HSE06+D3(BJ) run on Sc2Br2Cl [C2/m], neutral Li interstitial, 30-atom cell finished: calculated maximum gap around the Fermi energy = 0.992 eV, calculated energy separation between the highest filled and lowest empty states = 0.000 eV
DFT (r2SCAN) run on CsBO2 [R-3c] finished: ΔEf = -2.43 eV per atom; vs observed: formation enthalpy -972 kJ/mol (298 K)
r2SCAN+SOC run on SrBiSbO6 [P-31c], holes (remark: The holes are so heavy that they may hop rather than move in bands, which the calculation assumes) finished: thermoelectric power at 600 K and a carrier density of 1e+18 cm⁻³ = 820 uV/K, thermoelectric power at 600 K and a carrier density of 1e+19 cm⁻³ = 621 uV/K, thermoelectric power at 600 K and a carrier density of 1e+20 cm⁻³ = 423 uV/K, thermoelectric power at 600 K and a carrier density of 1e+21 cm⁻³ = 228 uV/K
DFT (r2SCAN) run on ZnGe5As2(001) slab [P-4m2] finished: surface ionisation energy = 4.41 eV
DFT (r2SCAN) run on La-Rh-Ga compound La2RhGa10 [I4/mmm] finished: product of resistivity and electron mean free path along the least favourable axis = 43.1 ×10⁻¹⁶ Ω m²
r2SCAN+rVV10 with HSE06 band edges run on molybdenum monocarbide (10-10) [P-6m2]/cadmium selenide (11-20) [P6_3mc] contact (remark: this method failed a lab check: a barrier's change between two metals on one substrate) finished: Schottky barrier to the conduction band = 0.01 eV, Schottky barrier to the valence band = 1.45 eV
DFT (r2SCAN) run on Mg-Zr-Zn compound MgZrZn [I4mm] finished: reflectance at 450 nm = 52 %, reflectance at 550 nm = 48 %, reflectance at 633 nm = 54 %, reflectance at 650 nm = 55 %
r2SCAN+U run on Cs2AgCo3F12 [C2/m] finished: calculated min. direct gap = 0.91 eV
DFT (r2SCAN) run on Y-Au-Ga compound Y3Au4Ga2 [C2/m] finished: single-crystal elastic constant C46 = -8.4 GPa
DFT (r2SCAN) run on La-Y-In compound La5YIn6 [Immm] finished: product of resistivity and electron mean free path along the least favourable axis = 39.3 ×10⁻¹⁶ Ω m²
hybrid DFT (HSE06) run on InAl3SbAs3 [P3m1] (remark: doubtful: it includes the strain energy of another functional's geometry) finished: ΔEf = -0.44 eV per atom
DFT (r2SCAN) run on SmBi2O4Cl [P4/mmm], calculated at 600 K finished: κph = 3.0 W/mK, isotopically pure lattice thermal conductivity = 3.0 W/mK, phonon thermal conductivity for a grain size of 100 nm = 2.6 W/mK, lattice thermal diffusivity αL = 1.3 mm²/s, volumetric specific heat at constant volume = 2.31 MJ/(m³ K), Cv-weighted anharmonic phonon linewidth as % of frequency = 6.9
r2SCAN+rVV10 run on Mg3Ga2Br8 [C2/m] finished: me* = 0.63 m_e
DFT (r2SCAN) run on SrBe13 [Fm-3c] finished: interband imaginary permittivity ε″ at 0.5 eV = 33, interband imaginary permittivity ε″ at 0.75 eV = 25, interband imaginary permittivity ε″ at 1 eV = 26, interband imaginary permittivity ε″ at 1.25 eV = 35, interband imaginary permittivity ε″ at 1.5 eV = 32, interband imaginary permittivity ε″ at 2 eV = 22
SG4 run on Pd-Zn compound PdZn8 [I4/mmm] finished: atomic volume = 13.8 A^3/atom
r2SCAN+rVV10 run on MgHg2Se3 (magnesium mercury selenide) [Imm2] finished: Mg-site Vzz = -0.27 ×10²¹ V/m², Mg quadrupolar asymmetry parameter ηQ = 0.57, unsigned quadrupole coupling constant (QCC) of Mg = 1.28 MHz, highest zero-field quadrupole resonance frequency of the Mg nuclei = 0.364 MHz
DFT (r2SCAN) run on SrCo2AsP [I4mm] finished: Sr-site Vzz = -2.62 ×10²¹ V/m², Sr quadrupolar asymmetry parameter ηQ = 0.00, unsigned quadrupole coupling constant (QCC) of Sr = 19.3 MHz, highest zero-field quadrupole resonance frequency of the Sr nuclei = 3.22 MHz, Co-site Vzz = -1.42 ×10²¹ V/m², Co quadrupolar asymmetry parameter ηQ = 0.53
r2SCAN+rVV10 run on Tl3U3HfS8 (thallium uranium hafnium sulfide) [R-3m] finished: net spin moment = 0.00 μB/atom
DFT (r2SCAN) run on Pu-Sn compound PuSn2 [I4_1/amd] finished: shear elastic modulus = 29.3 GPa, modulus of elasticity in tension = 75.5 GPa, Poisson coefficient = 0.29, volumetric mass density = 10.2 g/cm3, hydrostatic bulk modulus = 59.4 GPa, AU = 0.43
DFT (r2SCAN) run on cubic Y2O3, F_O–Si_Y finished: metastable double donor level (2+/+) above Ev = 3.84 eV, metastable donor level (+/0) above Ev = 3.28 eV
DFT (r2SCAN) run on Cs10MoAs14O2S2I2(1-12) slab [P1] finished: surface energy σ = 0.13 J m-2
r2SCAN+rVV10 run on BaSrIrGe (barium strontium iridium germanide) [R3m] finished: Bader volume averaged over Ba sites = 40.4 Å³, Bader volume averaged over Sr sites = 42.5 Å³, Bader volume averaged over Ir sites = 32.1 Å³, Bader volume averaged over Ge sites = 22.9 Å³
r2SCAN+U run on CdNiPt2O6 [Cmmm] finished: electron occupation of the 2p subshell per oxygen atom = 5.0, occupied O 2p band center relative to the valence band maximum = -4.81 eV
hybrid DFT (HSE06) run on C5H9Cl4FeN2 [P2_1] finished: calculated electronic band gap = 3.38 eV
r2SCAN+U run on MgFeP2O7 [P-1] finished: T_MFA = 15 K, Curie–Weiss temperature = 0.72 K, width of the magnon spectrum = 3.0 meV, fastest spin-wave speed = 0.68 km/s, velocity of the slowest spin waves = 0.07 km/s
r2SCAN and r2SCAN+rVV10 run on Al2BiSb [I-42d] (remark: signs depend on the cell's orientation) finished: electronic contribution to the electro-optic coefficient r41 = 2.91 pm/V, electronic contribution to the electro-optic coefficient r63 = 2.91 pm/V
r2SCAN+rVV10 run on K2Te3 (potassium telluride) [Pnma], calculated at 300 K finished: lattice thermal conductivity along the a axis = 0.56 W/mK, lattice thermal conductivity along [010] = 0.52 W/mK, lattice thermal conductivity κl in the c direction = 0.53 W/mK
DFT (r2SCAN) run on Li2Mn2As2H [I4/mmm] finished: Li-site Vzz = -0.04 ×10²¹ V/m², Li quadrupolar asymmetry parameter ηQ = 0.00, unsigned quadrupole coupling constant (QCC) of Li = 0.039 MHz, highest zero-field quadrupole resonance frequency of the Li nuclei = 0.020 MHz, Mn-site Vzz = -3.47 ×10²¹ V/m², Mn quadrupolar asymmetry parameter ηQ = 0.13
r2SCAN+rVV10 run on Hg3SbBr3 [Pm] finished: in-plane electron effective mass = 0.11 m_e, electron density-of-states effective mass = 0.20 m_e, effective density of states for electrons at T = 300 K = 2.3e+18 cm^-3, energy separation to the next conduction band = 0.86 eV, effective mass (holes) = 0.19 m_e, intralayer hole effective mass = 0.13 m_e
DFT (r2SCAN) run on CsGa(SeO4)2 [C2/m] finished: atomic volume = 16.3 A^3/atom
hybrid DFT (HSE06) run on Cu2CdSiTe4 [I-4] finished: calculated electronic band gap = 1.38 eV
DFT-PBEsol run on NaLiZnSiSe4 [Pc] finished: me* = 0.27 m_e